francium niobium telluride (FrNbTe3) [P6_3mc, hexagonal] was studied in r²SCAN+rVV10, where its unit cell volume (10 atoms) equals 365.7 Å³.

the La-Ni-Sn compound La11Ni4Sn6 [C2/m, monoclinic] was studied in DFT (r2SCAN), where its cell volume V equals 1246 Å³ and its number of atoms in the cell equals 42.

Within DFT (r2SCAN), IrPdSi2 [Pmm2] is found to have a volume of the unit cell of 55.51 Å³, a number of formula units Z of 1 and a volume per atom of 13.88 Å³.

WMoSTe3 [Imm2] was studied in optB88-vdW, where its volume of the conventional unit cell (24 atoms) equals 605.1 Å³ and its volume per atom equals 25.21 Å³.

In2AlGa3P4As2 [C2, monoclinic] was studied in DFT (r2SCAN), where its cell volume (24 atoms) equals 548.3 Å³.

yttrium zinc selenide (Y2ZnSe4) [Fd-3m, cubic] was studied in DFT (r2SCAN), where its unit-cell volume equals 1506 Å³ and its number of atoms in the cell equals 56.

scandium aluminum nitride (ScAl5N6) [P-4m2, tetragonal] was studied in MS1, where its unit cell volume equals 133.6 Å³ and its number of atoms in the cell equals 12.

C15 CePt2 was studied in PBE0, where its cell volume equals 468.5 Å³ and its number of formula units Z equals 8.